First-principles data

Crystal	Symmetry	Method	Remark	Result
orthorhombic Y5Cu2Te2	Cmce, orthorhombic	r2SCAN+rVV10	-	net magnetic moment 0.76 μB/formula unit
cubic Y3Al3V2O12	Ia-3d, cubic	r2SCAN+U	the magnetic order is undecided	magnetic moment 4.0 μB per formula unit
TlMnFeS3	P-1	r2SCAN meta-GGA	-	net magnetic moment 0.00 μB/formula unit
monoclinic Sr2Co2CP2	C2/m, monoclinic	r2SCAN meta-GGA	-	net moment 0.00 μB/formula unit
hexagonal FeAl5	P-62m, hexagonal	PBEsol+SOC	-	net magnetic moment 0.01 μB per formula unit
Ba2MgCdTe4	Pmc21	r2SCAN meta-GGA	-	magnetic moment 0.00 μB/formula unit
Y2MnRu2	Immm	DFT-LDA	other calculations of this phase find no net moment	total spin moment per formula unit 3.06 μB
monoclinic MgGa2Te4	Pc, monoclinic	r2SCAN meta-GGA	-	net magnetic moment 0.00 μB/formula unit
monoclinic Li3Co5O8	P2/m, monoclinic	r2SCAN+U	-	net magnetic moment 0.00 μB per formula unit
hexagonal Lu2In	P6_3/mmc, hexagonal	r2SCAN meta-GGA	-	total magnetic moment 0.40 μB/formula unit
RbKAg2Te2	P4mm	HSEsol	-	magnetic moment 0.00 μB/formula unit
tetragonal Ta5Te4	I4/m, tetragonal	DFT (PBEsol)	-	magnetic moment 0.00 μB/formula unit